First-principles data

r²SCAN gives Al8C3N4 (R-3m) a colour CIELAB (L*) of 46, a colour CIELAB (a*) of -3, a colour CIELAB (b*) of -2 and a colour CIELAB (C*) of 3. r²SCAN predicts that Y2NiPt (Amm2) has a colour CIELAB (L*) of 79, a colour CIELAB (a*) of -1, a colour CIELAB (b*) of 3 and a colour CIELAB (C*) of 3. r²SCAN gives MgRh2Al3 (Cmcm) a colour CIELAB (L*) of 75, a colour CIELAB (a*) of -2, a colour CIELAB (b*) of 22 and a colour CIELAB (C*) of 22. r²SCAN gives Ca2RuGa3 (P63/mmc) a colour CIELAB (L*) of 78, a colour CIELAB (a*) of -1, a colour CIELAB (b*) of -2 and a colour CIELAB (C*) of 2. r2SCAN+U gives BaW4O12 (Im-3m) a colour CIELAB (L*) of 24, a colour CIELAB (a*) of 43, a colour CIELAB (b*) of -21 and a colour CIELAB (C*) of 48. r²SCAN predicts that WNi2Pt (Pnma) has a colour CIELAB (L*) of 83, a colour CIELAB (a*) of -1, a colour CIELAB (b*) of 0.00 and a colour CIELAB (C*) of 1. r²SCAN gives Sc3Ni2Zn4 (C2/m) a colour CIELAB (L*) of 79, a colour CIELAB (a*) of 3, a colour CIELAB (b*) of 4 and a colour CIELAB (C*) of 5. r²SCAN gives La2Ag4Zn3Al (P-4m2) a colour CIELAB (L*) of 85, a colour CIELAB (a*) of -2, a colour CIELAB (b*) of 5 and a colour CIELAB (C*) of 5. r²SCAN predicts that CaIr2Sb2 (P4/nmm) has a colour CIELAB (L*) of 74, a colour CIELAB (a*) of 6, a colour CIELAB (b*) of 12 and a colour CIELAB (C*) of 14. r²SCAN predicts that Pr2Co2Al (C2/c) has a colour CIELAB (L*) of 81, a colour CIELAB (a*) of 1, a colour CIELAB (b*) of 0.00 and a colour CIELAB (C*) of 1. r²SCAN predicts that Sc3CoGa5 (P-62m) has a colour CIELAB (L*) of 78, a colour CIELAB (a*) of 2, a colour CIELAB (b*) of 5 and a colour CIELAB (C*) of 5. r²SCAN predicts that TiZnSn (Amm2) has a colour CIELAB (L*) of 77, a colour CIELAB (a*) of -2, a colour CIELAB (b*) of 3 and a colour CIELAB (C*) of 4.